SnAgSb (No. 216) by LDA → heat of formation 0.08 eV per atom